Calculated properties

## Rb$_{6}$Au$_{2}$S in Pnnm, No. 58
r²SCAN results
formation energy: -0.48 eV per atom

## MnCoPtGa in F$\bar{4}$3m, No. 216
r²SCAN results
elastic constant (C11): 231 GPa
elastic constant (C12): 156 GPa
elastic constant (C44): 112 GPa

## Rb$_{2}$Th(AsO$_{4}$)$_{2}$ in P2$_{1}$/c, No. 14
r²SCAN results
distance to the next valence band: 0.00 eV

## Ag$_{3}$GaAl$_{5}$ in P3m1, No. 156, spin-orbit: if heavy
r2SCAN with the coupling to phonons results
Sommerfeld coefficient γ in r2SCAN, with any correction for spin-orbit coupling: 9.77 mJ/(mol K²)